Simulation summary

Formula & Space group & System & Theory & Result \\
\hline
C$_{16}$H$_{6}$S$_{6}$ & C2/c, monoclinic & under 6 GPa & optB88-vdW & calculated lowest direct band-gap energy E$_{dir}$ 1.393 eV \\
CuTi$_{2}$Ge & P4/mmm, tetragonal & biaxial ε$_{∥}$ = -1%, (001) plane & HSEsol & average DOS within approximately ±0.2 eV of the Fermi level 0.668 states/eV per atom; mean magnitude of the group velocity on the Fermi surface 3.494 10⁵ m/s; E$_{strain}$ 1.821 meV atom⁻¹; mean biaxial stress (tension positive) -1.805 GPa \\
TiSe$_{2}$Br$_{2}$ & C2/m, monoclinic & lattice fixed to that of ZrSe$_{2}$Br$_{2}$ & GW (G₀W₀@PBEsol) & calculated lowest direct band-gap energy E$_{dir}$ 1.787 eV \\
Ga$_{4}$MnZnSe$_{8}$ & P$\bar{4}$, tetragonal & at a temperature of 300 K & r2SCAN+rVV10 & lattice thermal conductivity κ$_{L}$ of an individual 100 nm crystallite along the a axis 3.1 W/m·K; phonon thermal conductivity in the b direction inside one 100 nm grain 3.1 W/m·K; single-grain lattice thermal conductivity κ$_{l}$ (c axis, 100 nm grain) 3.9 W/m·K \\
TiZr$_{2}$HfO$_{8}$ & P$\bar{1}$, triclinic & temperature: 300 & r2SCAN & LTC in the direction of easiest heat flow at 300 K from the phonon Boltzmann equation at the r2SCAN level 6.76 W/m·K; isotropic average of the lattice thermal conductivity tensor at 300 K without isotopic disorder (phonon Boltzmann equation, r2SCAN meta-GGA) 6.23 W/m·K; Γ$_{4ph}$/Γ$_{total}$ of heat-carrying phonons at 300 K (r2SCAN, BTE) 2.7 %; Λ$_{50}$ at 300 K (phonon BTE, r2SCAN) 41.9 nm; lattice contribution to the thermal conductivity along a at 300 K (Boltzmann transport, r2SCAN functional) 5.38 W/m·K; κ$_{ph}$(300 K) parallel to b from the Peierls–Boltzmann equation at the r²SCAN level 6.55 W/m·K \\
LuPt2Al2 & P4/nmm & - & r2SCAN & cell volume per atom 17.8 Å³ per atom \\
CuGa3As2Te2 & P-4m2 & (114) surface, ending in CuGa3As2Te2 over CuGa3As2Te2 & r2SCAN+rVV10 & surface energy σ 0.65 J m-2 \\
La2Pt3Ge & Fmmm & - & r2SCAN & resistivity–mean free path product along the worst axis 48.6 ×10⁻¹⁶ Ω m² \\
FeTiSb & Pnma, orthorhombic & - & r2SCAN & mean atoms-in-molecules (AIM) basin volume for Ti 11.7 Å^3; mean atoms-in-molecules (AIM) basin volume for Fe 13.9 Å^3; mean atoms-in-molecules (AIM) basin volume for Sb 25.7 Å^3 \\
BaSr2CaTe4 & P2/m & - & PBEsol & cell volume per atom 36.5 Å³ per atom \\
SrCaAgF5 & Cmcm & - & r2SCAN & cell volume per atom 14.6 Å³ per atom \\
Al$_{3}$CoTi$_{2}$ & R$\bar{3}$m, rhombohedral & - & r2SCAN & average DOS within approximately ±0.2 eV of the Fermi level 0.861 states/eV per atom \\
rhombohedral Ge$_{4}$As$_{2}$Te$_{7}$(0001)/hexagonal MoTe$_{2}$(0001) junction & - & - & r2SCAN+rVV10 & work of separation W$_{sep}$ 0.28 J m-2; minimum distance across the interface d$_{min}$ 3.85 angstrom \\
MgCoMn3O8 & C2/m & - & r2SCAN+U shifted to the HSE06 gap & long-wavelength refractive index 2.21; ε$_{inf}$ 4.88; RI at 589 nm 2.31; long-wavelength birefringence 0.340; birefringence (λ = 589 nm) 0.385; ν$_{d}$ 16 \\
Cu8Ga & I4/mmm & - & SevenNet-l3i5 (machine-learned potential) & enthalpy of formation -0.04 eV atom⁻¹ \\
Cu2Au7 & P-62m & - & r2SCAN & CIELAB lightness 83; CIE a* 2; CIELAB b* 8; C* (CIELAB color) 8 \\